Simulation summary

crystal  space group  theory  self-consistent r2SCAN magnetocrystalline anisotropy constant K [MJ/m³]  MCA energy per magnetic atom calculated self-consistently with r²SCAN [meV]
L10 FePt  P4/mmm  r2SCAN with spin-orbit coupling, self-consistent  10.15  1.762